With r2SCAN, we obtain for K₂Bi₂MnTe₅ (space group No. 8) a volumetric mass density of 5.55 g/cm3 and an atomization energy per atom of 2.76 eV/atom.
With r²SCAN+rVV10, we obtain for Hf2TeO6 (space group C2/c) a volumetric mass density of 8.59 g/cm3, an E_compound − E_competing phases of 101 meV/atom and an atomization energy per atom of 6.52 eV/atom.